Computed values

At the r2SCAN+rVV10 level, a film of tetragonal AgAlS2(101) on orthorhombic Ba2In2O5(100) shows a work per unit area to separate the interface into two free surfaces of 2.22 J/m², a shortest interatomic distance across the interface of 1.71 Å and an interface dipole of 0.989 eV. At the r2SCAN+rVV10 level, RbPSe6 in Pca21, orthorhombic shows a principal EFG component V_zz at the Rb site of -2.83 ×10²¹ V/m², an EFG asymmetry parameter η at the Rb site of 0.68, a modulus of the rubidium nuclear quadrupole coupling e²Qq/h of 9.13 MHz, a maximum rubidium nuclear quadrupole resonance (NQR) frequency of 4.90 MHz, a principal EFG component V_zz at the P site of -3.12 ×10²¹ V/m² and an EFG asymmetry parameter η at the P site of 0.95. At the r²SCAN level, ZnRhF6 in P-31c shows a largest sphere-integrated spin magnetisation of 0.58 μ_B, a mean spin splitting ⟨ΔE_s⟩ of the filled bands (topmost 1 eV) of 0.007 eV, an average spin splitting in the lowest 1 eV of unoccupied states of 0.00 eV and a stabilization energy of the best altermagnetic state over the best competing magnetic state of -0.1 meV per magnetic atom. At the r²SCAN level, TiPd3In in C2/m, monoclinic shows a number of electrons in occupied 5p states per In atom of 2.2 and an occupied In 5p band center relative to the Fermi level of -3.43 eV. According to r²SCAN, Ba3NiON2 in P4/mmm, tetragonal has a root mean square atomic displacement (N, ∥ c, 298 K) of 0.098 Å and a root mean square atomic displacement (N, ⊥ c, 298 K) of 0.113 Å. At the r2SCAN+rVV10 level, Ba2HBr2F in P-4m2, tetragonal shows a V/N of 24.8 Å³ per atom. According to PBEsol+DMFT, V2O in P-3m1, trigonal has a largest long-lived d-shell local moment in the paramagnetic state of 0.318 μ_B, a largest unscreened (instantaneous) d-shell local moment of 1.866 μ_B and a mass enhancement factor of 1.495. According to r2SCAN+rVV10, Rb2PdTe2 in Immm, orthorhombic has an average frequency weighted by the Rb partial VDOS of 71 cm⁻¹, an average frequency weighted by the Pd partial VDOS of 131 cm⁻¹ and an average frequency weighted by the Te partial VDOS of 99 cm⁻¹. According to r2SCAN+rVV10, F-43m CuI(100) on I-42d CdSnP2(100), fit 3 (remark: not checked against measurements) has a valence band offset ΔE_v (positive if lower in CdSnP2) of 0.15 eV and a conduction band offset ΔE_c (positive if lower in CdSnP2) of 0.85 eV. According to r²SCAN, LaCuAl6 in P4/mmm, tetragonal has a number of electrons per f.u. not assigned to any atom of 0.60. At the r2SCAN+rVV10 with HSE06 band edges level, P63/mmc BN(0001) on R3m GeTe(11-20) shows a valence band offset ΔE_v (positive if lower in GeTe) of -2.29 eV and a conduction band offset ΔE_c (positive if lower in GeTe) of 2.52 eV. According to rVV10, Ga2SeTe2 in R-3m, rhombohedral (remark: without LO-TO splitting) has a highest Γ-point phonon frequency of 160 cm⁻¹. According to r²SCAN, Rb3NiO2 (100) in P42/mnm, tetragonal (12.5 Å film) (remark: doubtful) has an electron spin polarization in an energy window around E_F of -62.44 %. According to r²SCAN, AlIr2O6 in P321, trigonal has an absolute local spin moment on O including SOC of 0.08 μ_B. At the r²SCAN level, Cs5GeO3(NH)(NH2) in Pc, monoclinic shows an E_f of -1.01 eV per atom. At the r²SCAN level, NaSc3(H2PO3)6(HPO3)2 in P-1, triclinic shows a distance to the convex hull of 0.0 meV/atom, an atomization energy per atom of 4.80 eV per atom and a ρ of 2.32 g/cc. According to r2SCAN+rVV10, the 2D heterostructure MoxW1−xSe2 (x = 0.75)/PtSeTe has a binding energy per unit area of 15.9 meV Å⁻², an interlayer separation of 3.66 Å and an interface dipole of 0.0922 eV. At the r²SCAN level, Ca3Pd3Tl2Pb in Amm2 shows an unscreened intraband plasma energy of 3.93 eV, a smallest eigenvalue of the unscreened plasma frequency tensor of 3.69 eV, a lowest bulk plasmon energy of 10.25 eV, a −ε′/ε″ (633 nm) of 0.58, a solar absorptance of an opaque sample of 36 % and a visible light transmittance of a 10 nm film of 33 %. At the r2SCAN+rVV10 with HSE06 band edges level, interstitial H in alpha-MoO3 in Pnma (remark: further charges may be stable) shows a 300 K emission peak width (FWHM) for capture of a VBM hole by the 0 charge state of 0.47 eV. According to r2SCAN with HSE06 band edges, Br on Se's site in Ba2B4Se13 in P21/c (site 4e at 0.46 0.23 0.94) has a trap level E_t − E_v (0/+1) of 0.78 eV, a trap depth E_c − E_t (0/+1) of 1.47 eV, a trap level E_t − E_v (-1/0) of 0.91 eV and a trap depth E_c − E_t (-1/0) of 1.34 eV. At the r²SCAN level, LaInTe2 in R3m (+2% uniaxial strain along [11-20]) shows an elastic strain energy of 1.447 meV/atom and a uniaxial stress (+ tensile, − compressive) of 0.601 GPa. According to HSE, Fr3CoO3 in P21/m, monoclinic has a size of the largest magnetic moment inside any cobalt atomic sphere of 2.72 μ_B and a size of the largest magnetic moment inside any oxygen atomic sphere of 0.34 μ_B. According to r²SCAN, K3AmSb2O6 in P-3m1, trigonal has an Am local moment of 5.40 μ_B. At the r²SCAN level, Nb14MoIn in P4/mmm shows a DOS at the Fermi level of 1.14 per eV per atom.